{"formula": "hexagonal MgIrAs (magnesium iridium arsenide)", "sg": "P-62m, no. 189", "xc": "DFT (r2SCAN)", "conventional cell volume (9 atoms) [Å³]": 144.5}
{"formula": "orthorhombic TiVMo2N2 (titanium vanadium molybdenum nitride)", "sg": "Imm2, no. 44", "xc": "DFT-LDA", "conventional cell volume [Å³]": 132.7, "number of atoms in the cell": 12}